First-principles data

Compound & Space group & Case & Theory & Result & expt. \\
\hline
monoclinic Al1 Cu2 Se3 & Cc & - & r²SCAN & ρλ along the worst axis 36.0 ×10⁻¹⁶ Ω m² & - \\
YF3 & Pm-3m & - & r²SCAN & elastic stiffness C11 208 GPa; elastic stiffness C12 12.5 GPa; elastic stiffness C44 9.7 GPa & - \\
Sc4CuAuC2 & P-6m2 & - & r²SCAN & magnetization 0.082 T; spin polarisation at the Fermi level 21 % & - \\
orthorhombic Ca2 Li1 Si3 & Pnnm & - & r²SCAN & elastic stiffness C44 32.3 GPa; elastic stiffness C55 46.4 GPa; elastic stiffness C66 34.2 GPa & - \\
orthorhombic selenium oxydifluoride (SeOF2) & Pca2_1 & - & r2SCAN+rVV10 & electron effective mass along the c axis 0.61 m_0; me* along a 1.1 m_0; electron effective mass me* along the b direction 6.1 m_0 & - \\
tetragonal N4 O1 Ti5 & I4/m & - & r²SCAN & mean atomic volume 10 Å3/atom & - \\
CaTiN2 & Pmmn & electrons & HSE06 with spin–orbit coupling & absolute Seebeck coefficient S(T = 600 K) at doping level N = 1e+18 cm⁻³ -539 μV/K; absolute Seebeck coefficient S(T = 600 K) at doping level N = 1e+19 cm⁻³ -340 μV/K; absolute Seebeck coefficient S(T = 600 K) at doping level N = 1e+20 cm⁻³ -145 μV/K & - \\
orthorhombic Ga2 K1 O6 Ru1 & Cmcm & - & r2SCAN+rVV10 & maximum magnetic moment on an individual atom 1.60 μB; magnetization 0.00 T; ferromagnetic stabilization energy relative to the lowest competing magnetic order -73 meV per magnetic atom & - \\
tetragonal As10 Ba5 Co2 Fe8 & I4/m & - & r²SCAN & mean atomic volume 21 Å3/atom & - \\
monoclinic Ti1 V8 & C2/m & - & r²SCAN & mean atomic volume 14 Å3/atom & - \\
HgFeC4N4S4 & I-4 & - & GGA-PBEsol & N(E) within ~0.4 eV of EF 0.197 states/eV per atom; spin polarization near the Fermi level -99.98 %; maximum local spin moment 3.324 μB & - \\
rock-salt cesium hydride & Fm-3m & - & DFT-LDA & calculated lowest direct bandgap 1.75 eV & band gap = 4.4 eV (at zero pressure) \\
hexagonal Mn1 O7 P2 & P6_3/m & - & PBEsol+DMFT at 600 K, paramagnetic & largest DMFT instantaneous on-site magnetic moment (z component) 3.15 μB; maximum persistent local magnetic moment along one axis in the paramagnetic state (DMFT) 2.97 μB & - \\
trigonal lithium strontium germanate (Li2SrGeO4) & P3_121 & - & r²SCAN & r²SCAN energy gap without spin-orbit interaction 4.71 eV & - \\
elpasolite Rb2NaFeF6 & - & - & r2SCAN+U & square root of the per-axis mean-square displacement (MSD) of Rb at 298 K 0.118 Å; square root of the per-axis mean-square displacement (MSD) of Na at 298 K 0.102 Å; square root of the per-axis mean-square displacement (MSD) of Fe at 298 K 0.084 Å; square root of the per-axis mean-square displacement (MSD) of F at 298 K 0.125 Å & - \\
Mg2Zn3SSe4 & R3m & (11-20) surface, 4.0 Å film & HISS & calculated Eg 3.8 eV & - \\